| formula | space group | case | theory | mean lattice thermal conductivity at 300 K by the Boltzmann equation in a learned potential, with one element's mass changed [W/(m K)] | lattice thermal conductivity in its best direction at 300 K by the Boltzmann equation in a learned potential, with one element's mass changed [W/(m K)] | lattice thermal conductivity in its worst direction at 300 K by the Boltzmann equation in a learned potential, with one element's mass changed [W/(m K)] | ratio of the best direction's lattice thermal conductivity to the worst's at 300 K by the Boltzmann equation in a learned potential, with one element's mass changed | mean lattice thermal conductivity with one isotope of each element at 300 K by the Boltzmann equation in a learned potential, with one element's mass changed [W/(m K)] | mean width of the phonons, as a share of their frequency, at 300 K by the Boltzmann equation in a learned potential, with one element's mass changed [%] |
|---|---|---|---|---|---|---|---|---|---|
| Be2GeO4 | R-3 | temperature: 300, mass of: Be, mass: 65.4 | Boltzmann equation in PET-MAD, on a structure that the potential relaxed and DFT didn't, with Be's mass set to 65.4 | 26.06 | 37.76 | 20.21 | 1.87 | 26.40 | 0.66 |